Computed values

crystal & symmetry & functional & result \\
\hline
Y3MgRu2 & P4/mmm & DFT (r2SCAN) & unit cell volume 135.5 Å³; number of formula units Z 1; volume per atom 22.58 Å³ \\
FeNiSi2 & R3 & DFT (r2SCAN) & unit cell volume (hexagonal axes, Z = 12) 517.4 Å³ \\